r2SCAN+rVV10 gives melt-quenched amorphous Si0.57Al0.24Zr0.1B0.09O1.427N0.272 (remark: a learned potential made the glass) a compressional wave velocity of 6.51 km/s and a vT of 3.74 km/s.

DFT (r2SCAN) predicts that cubic pyrochlore Cd2Re2O7 has a P-wave velocity of 5.82 km/s, a transverse speed of sound of 3.19 km/s and a Debye temperature θD of 460 K. Experiment gives Cd2Re2O7 (Fd-3m) a Debye temperature of 458 K.